Simulation summary

DFT-PBEsol run on AlB2-type ZrB2, +1.6% [11-20] uniaxial strain finished: density of states within about 0.2 eV of the Fermi level = 0.101 states/eV per atom, Drude plasma energy (mean over directions) = 4.327 eV, resistivity times mean free path, ρλ (mean over directions) = 23.66 10⁻¹⁶ Ω m², energy relative to the unstrained cell = 4.341 meV/atom, uniaxial stress, positive in tension = 8.466 GPa
DFT-PBE run on MnS in P-43m, cubic finished: largest atomic moment = 3.78 μB, magnetisation = 0.67 T; vs lab value: MnS (α, Fm-3m): ordered moment = 5 μB (for Mn, 4.2 K)
DFT-r2SCAN run on CaLuPd2 in Fm-3m, cubic finished: width of the hyperbolic range of photon energy = 0.00 eV, chroma C* = 21, lightness L* = 82, redness a* = 5, yellowness b* = 20, least plasma energy over polarisations = 6.26 eV
crystal optics for second-harmonic generation (r²SCAN+rVV10's bands, shifted to HSE06's gap) run on KGeSiH in P3m1, trigonal, wavelength: 2090 finished: walk-off of the best phase-matched direction at 2090 nm = 12.1 degrees, birefringence at 2090 nm = 0.768, shortest phase-matched harmonic = 589 nm
r²SCAN, quasi-harmonic to first order run on NaBaTa2O6 in P4/mmm finished: mean linear thermal expansion at 300 K by r2SCAN = 6.1 10⁻⁶/K, mean linear thermal expansion from 300 to 1000 K by r2SCAN = 7.2 10⁻⁶/K, mean Grüneisen parameter at 300 K by r2SCAN = 1.41, thermal pressure coefficient at 300 K by r2SCAN = 3.63 MPa/K
PBEsol with the coupling to phonons run on HgInPb in P3m1, trigonal finished: Sommerfeld coefficient γ = 7.36 mJ/(mol K²)
DFT-PBE run on RhO2(001) surface in P4_2/mnm, tetragonal, 4.7 Å thick film finished: work function = 5.36 eV
DFT-PBE run on K2S2O7 in C2, monoclinic finished: net magnetic moment = 0.00 μB/atom